At the GGA-PBE level, fluorite-type Ga$_2$Pt ((110) in-plane biaxial strain of -1%) (remark: doubtful) shows a strain energy per atom of 1.237 meV per atom.